Simulation summary

With GGA-PBE, we obtain for cesium bismuth chloride (Cs3BiCl6) [P2_1/c, monoclinic] a unit cell volume (Z = 2) of 821.8 Å³ and a volume per atom of 41.09 Å³.

Calculations on manganese iridium iron nitride (Mn6IrFeN2) [Fm-3m, cubic] with GGA-PBE yield a volume of the unit cell (40 atoms) of 419.5 Å³.

With r²SCAN, we obtain for B2 AgCl a unit-cell volume (2 atoms) of 39.12 Å³ and a volume per atom of 19.56 Å³.

With SevenNet-0 (machine-learned potential), we obtain for the Ag-Au-Ni-In compound AgAuNi6In2 [Cm, monoclinic] a volume of the conventional unit cell (Z = 2) of 285.3 Å³.

Calculations on the Ir-Pt-Cu-Al compound IrPtCu2Al8 [C222, orthorhombic] with MACE-MPA-0 (machine-learned potential) yield a unit cell volume (Z = 2) of 371.4 Å³.

Calculations on the Co-Ni-Cu-Sn compound CoNiCuSn2 [P3m1, trigonal] with optB86b-vdW yield a cell volume of 78.63 Å³, a number of formula units Z of 1 and a volume per atom of 15.73 Å³.

With PBE0, we obtain for B1 ScN a conventional cell volume (Z = 4) of 90.40 Å³ and a volume per atom of 11.30 Å³.

Calculations on cesium indium fluoride (Cs3InF6) [I4/mmm, tetragonal] with LDA yield a unit-cell volume of 422.3 Å³, a number of formula units Z of 2 and a volume per atom of 21.12 Å³.